DFT results

orthorhombic antimony selenobromide (space group Pnma, orthorhombic) by HSE06+D3 → conventional cell volume (12 atoms) 325.1 Å³